Task: estimate the r²SCAN + SOC result for conduction-band electrons in Hg2MgS3 in Imm2.
Answer: Seebeck coefficient at 600 K (doping 1e+18 per cm³) -337 μV/K, Seebeck coefficient at 600 K (doping 1e+19 per cm³) -158 μV/K and Seebeck coefficient at 600 K (doping 1e+20 per cm³) -52 μV/K

Q: What does r²SCAN+rVV10 give for hexagonal MoTe2 (0001)/rhombohedral Al2O3 (0001)?
A: The work of separation is 0.462 J/m², the shortest distance across is 2.98 Å and the interface dipole is -0.383 eV.

Q: What does r2SCAN give for LaIr2 in Fd-3m?
A: The field gradient Vzz (La) is 0.00 ×10²¹ V/m².

Q: What does r2SCAN give for Zr2AuAl in Pmmm?
A: The plasma frequency is 5.16 eV, the rms Fermi velocity is 5.37 ×10⁵ m/s, the resistivity times mean free path is 10.5 ×10⁻¹⁶ Ω m², the lowest plasma frequency is 3.49 eV, the highest plasma frequency is 6.78 eV and the resistivity times mean free path along best axis is 6.31 ×10⁻¹⁶ Ω m².

Q: What does r2SCAN give for Al on Zr's site next to Ta on Zr's site in monoclinic ZrO2 in P21/c (remark: the host may rearrange around Al_Zr–Ta_Zr(+2))?
A: The transition level above valence band (+2/+1) is -0.17 eV.

Task: estimate the r2SCAN result for a (011)-oriented surface of Pd3Y4Ge in Pmm2 (top layer Y, then Pd, Pd, Y, Y and Ge).
Answer: work function 3.59 eV

Task: estimate the r2SCAN result for Al3AuPtNiZr3 in P-6.
Answer: plasma frequency 2.65 eV, rms Fermi velocity 3.29 ×10⁵ m/s, resistivity times mean free path 24.7 ×10⁻¹⁶ Ω m², lowest plasma frequency 1.68 eV, highest plasma frequency 3.93 eV and resistivity times mean free path along best axis 11.4 ×10⁻¹⁶ Ω m²

Q: What does r2SCAN give for LuAu2 in P6/mmm (+3.6% uniaxial strain along [0001], other dimensions held)?
A: The lowest optical phonon at the zone centre (negative if imaginary) is 44.25 cm⁻¹.

Q: What does r²SCAN+rVV10 with HSE06 band edges give for a vacant Te site in AlAgTeSe in I212121 (at the chemical potential limit most favorable to the defect) (remark: further charges may be stable)?
A: The formation energy with Fermi level in mid gap is 2.31 eV.

Task: estimate the HSE06 result for PdCa5O6 in C2/m.
Answer: calculated band gap 3.06 eV

Q: What does r2SCAN give for SrAu2P4 in Fddd (at 300 K)?
A: The median free path (heat carriers) is 7.5 nm, the median speed (heat carriers) is 1.7 km/s and the median lifetime (heat carriers) is 4.5 ps.

Task: estimate the r²SCAN+rVV10 result for ZnK5O2Te in P4/mmm.
Answer: net spin moment (with spin-orbit coupling) 0.90 μB per formula unit